Simulation summary

Na2LiBrI2 (Cmcm); GGA-PBEsol; volume of the unit cell (24 atoms) 680.7 Å³
TlLa2BiO7 (Imma); r²SCAN; unit cell volume (44 atoms) 671.0 Å³
Be2MgZnGe4N8 (Pm); r²SCAN; conventional cell volume 167.0 Å³; number of formula units Z 1
Sr2MoRuO6 (I4/m); GGA-PBE; cell volume 250.0 Å³; number of atoms in the cell 20